Simulation summary

compound & symmetry & method & result \\
\hline
trigonal SrGeIrO$_6$ & P-31c & r²SCAN & 298 K rms displacement ⟨u_c²⟩^(1/2) of oxygen atoms 0.091 Å; u$_{rms}$,⊥c(O, 298 K) 0.084 Å \\
gamma-BaP$_2$O$_6$ & - & r²SCAN & rms vibrational amplitude of Ba in the a direction at 298 K 0.110 Å; b-axis RMS displacement of Ba at 298 K 0.086 Å; 298 K rms displacement ⟨u_c²⟩^(1/2) of barium atoms 0.105 Å; rms vibrational amplitude of P in the a direction at 298 K 0.095 Å; b-axis RMS displacement of P at 298 K 0.081 Å; 298 K rms displacement ⟨u_c²⟩^(1/2) of phosphorus atoms 0.091 Å \\
orthorhombic SrCa$_2$S$_3$ & Immm & r²SCAN & rms vibrational amplitude of S in the a direction at 298 K 0.089 Å; b-axis RMS displacement of S at 298 K 0.091 Å; 298 K rms displacement ⟨u_c²⟩^(1/2) of sulfur atoms 0.089 Å \\
hexagonal Er$_3$NiGaS$_7$ & P6$_3$ & r²SCAN & 298 K rms displacement ⟨u_c²⟩^(1/2) of sulfur atoms 0.086 Å; u$_{rms}$,⊥c(S, 298 K) 0.088 Å \\
FeB-type YPt & Pnma & r²SCAN & rms vibrational amplitude of Y in the a direction at 298 K 0.084 Å; b-axis RMS displacement of Y at 298 K 0.087 Å; 298 K rms displacement ⟨u_c²⟩^(1/2) of yttrium atoms 0.081 Å; rms vibrational amplitude of Pt in the a direction at 298 K 0.097 Å; b-axis RMS displacement of Pt at 298 K 0.082 Å; 298 K rms displacement ⟨u_c²⟩^(1/2) of platinum atoms 0.086 Å \\
tetragonal Sr$_2$CuO$_2$F$_2$ & I4/mmm & r²SCAN & 298 K rms displacement ⟨u_c²⟩^(1/2) of strontium atoms 0.078 Å; u$_{rms}$,⊥c(Sr, 298 K) 0.078 Å; 298 K rms displacement ⟨u_c²⟩^(1/2) of copper atoms 0.081 Å; u$_{rms}$,⊥c(Cu, 298 K) 0.066 Å; 298 K rms displacement ⟨u_c²⟩^(1/2) of oxygen atoms 0.100 Å; u$_{rms}$,⊥c(O, 298 K) 0.079 Å \\
La2MoO6 & P21/c & r²SCAN & rms vibrational amplitude of La in the a direction at 298 K 0.105 Å; b-axis RMS displacement of La at 298 K 0.082 Å; 298 K rms displacement ⟨u_c²⟩^(1/2) of lanthanum atoms 0.096 Å; rms vibrational amplitude of Mo in the a direction at 298 K 0.083 Å; b-axis RMS displacement of Mo at 298 K 0.081 Å; 298 K rms displacement ⟨u_c²⟩^(1/2) of molybdenum atoms 0.093 Å \\
monoclinic SrCuP$_2$O$_7$ & P2$_1$/c & r²SCAN & rms vibrational amplitude of P in the a direction at 298 K 0.077 Å; b-axis RMS displacement of P at 298 K 0.070 Å; 298 K rms displacement ⟨u_c²⟩^(1/2) of phosphorus atoms 0.069 Å; rms vibrational amplitude of O in the a direction at 298 K 0.100 Å; b-axis RMS displacement of O at 298 K 0.091 Å; 298 K rms displacement ⟨u_c²⟩^(1/2) of oxygen atoms 0.092 Å \\